DFT results

Ba2SrTi3O9 [P-3m1, trigonal] was studied in r2SCAN+rVV10, where its unit cell volume (15 atoms) equals 185.5 Å³.
ordered BeGe0.5Si0.5N2 [Pc, monoclinic] was studied in r2SCAN+rVV10, where its volume of the conventional unit cell equals 139.4 Å³ and its number of atoms in the cell equals 16.
Sn7C [P-43m, cubic] was studied in HSEsol, where its cell volume equals 228.4 Å³, its number of atoms in the cell equals 8 and its volume per atom equals 28.55 Å³.
Within BLYP+D3(BJ), Ga2AlInP3As [Cm, monoclinic] is found to have a unit cell volume of 360.2 Å³, a number of formula units Z of 2 and a volume per atom of 22.51 Å³.